Calculated properties

## Mg2Au2Ga [P4/mbm]
DFT-PBEsol results
unit cell volume: 184.5 Å³
number of atoms in the cell: 10

## C1b MnPtSb
DFT (LDA) results
unit cell volume: 225.2 Å³
number of formula units Z: 4
volume per atom: 18.77 Å³

## Ba2TmTaO6 [Fm-3m]
DFT-PBE results
unit cell volume: 604.4 Å³
number of atoms in the cell: 40
volume per atom: 15.11 Å³

## intermetallic Ca₃Ga [Fm-3m, No. 225]
SevenNet-l3i5 (machine-learned potential) results
unit cell volume: 480.2 Å³
number of atoms in the cell: 16